DFT results

At the r2SCAN with HSE06 band edges level, crystalline TaZrN2 on amorphous Al2O3 with 7 O/nm² between them (remark: a learned potential made the glass; doubtful) shows a hole barrier of 3.498 eV.

According to r2SCAN with HSE06 band edges, the Al2O3/BiCd interface (remark: a learned potential made the glass; doubtful) has a hole barrier of 4.278 eV.

According to r2SCAN with hybrid band edges, an Y0.8Ca0.2O1.4/GaN gate stack (remark: a learned potential made the glass) has a hole barrier of 0.956 eV.

At the r2SCAN with HSE06 band edges level, largely disordered AuLu on amorphous ZrO2 with 2 O/nm² between them (remark: a learned potential made the glass; doubtful) shows a hole barrier of 4.358 eV.

According to r2SCAN with HSE06 band edges, the HfO2/PbRu interface (remark: a learned potential made the glass; doubtful) has a hole barrier of 3.829 eV.

According to r2SCAN with HSE06 band edges, HfTi on amorphous Al2O3 (remark: a learned potential made the glass; doubtful) has a hole barrier of 4.579 eV.

According to r2SCAN with HSE06 band edges, crystalline Pd on amorphous HfSiO4 with 7 O/nm² between them (remark: a learned potential made the glass; doubtful) has a hole barrier of 1.956 eV.

According to r2SCAN with HSE06 band edges, the Al2O3/largely disordered Tl3Ti interface (remark: a learned potential made the glass; doubtful) has a hole barrier of 4.65 eV.

At the r2SCAN with HSE06 band edges level, Sc3In on amorphous HfO2 (remark: a learned potential made the glass; doubtful) shows a hole barrier of 4.489 eV.

According to r2SCAN with HSE06 band edges, the HfSiO4/CoCu interface (remark: a learned potential made the glass; doubtful) has a hole barrier of 4.37 eV.

At the r2SCAN with hybrid band edges level, a Ti0.9Zr0.1O2/single-layer MoS2 gate stack (remark: a learned potential made the glass; this method failed its lab check) shows a hole barrier of 2.227 eV.

According to r2SCAN+rVV10 with HSE06 band edges, Pmmn RuB2(001) on Pbca PdSe2(001) (remark: this method failed a lab check: a barrier's change between two metals on one substrate) has a hole barrier of 0.42 eV.

At the r2SCAN with dielectric-dependent hybrid r2SCAN band edges level, amorphous SiO2 on diamond(111) (remark: a learned potential made the glass; this method missed its lab check) shows a hole barrier of 4.58 eV and a photoemission threshold of 5.08 eV.

According to r2SCAN with hybrid band edges, an Al0.8Si0.2O0.97N0.42/GaN gate stack (remark: a learned potential made the glass) has a hole barrier of 0.28 eV.

According to r2SCAN with hybrid band edges, amorphous Nb0.9Hf0.1O2.45 on monolayer WS2 (remark: a learned potential made the glass; this method failed its lab check) has a hole barrier of 3.264 eV.

According to r2SCAN with HSE06 band edges, the SiO2/Ca3Ru interface (remark: a learned potential made the glass; doubtful) has a hole barrier of 6.216 eV.

At the r2SCAN with HSE06 band edges level, the ZrO2/crystalline V interface, with 7 O/nm² at the interface (remark: a learned potential made the glass; doubtful) shows a hole barrier of 4.231 eV.

At the r2SCAN with HSE06 band edges level, Pb3Sc on amorphous Al2O3 (remark: a learned potential made the glass; doubtful) shows a hole barrier of 4.605 eV.

According to r2SCAN with hybrid band edges, a La0.7Sc0.3O1.29N0.14/GaN gate stack (remark: a learned potential made the glass) has a hole barrier of -0.621 eV.

According to r2SCAN with HSE06 band edges, the ZrO2/crystalline MoW interface, with 4.5 O/nm² at the interface (remark: a learned potential made the glass; doubtful) has a hole barrier of 3.829 eV.

At the r2SCAN with HSE06 band edges level, the ZrO2/LuSn interface (remark: a learned potential made the glass; doubtful) shows a hole barrier of 4.32 eV.

At the r2SCAN with HSE06 band edges level, AlBe on amorphous SiO2 (remark: a learned potential made the glass; doubtful) shows a hole barrier of 5.38 eV.

At the r2SCAN with HSE06 band edges level, the ZrO2/crystalline Zr3HfN4 interface, with 4.5 O/nm² at the interface (remark: a learned potential made the glass; doubtful) shows a hole barrier of 3.897 eV.

At the r2SCAN with HSE06 band edges level, crystalline Lu on amorphous HfO2 (remark: a learned potential made the glass; doubtful) shows a hole barrier of 4.539 eV.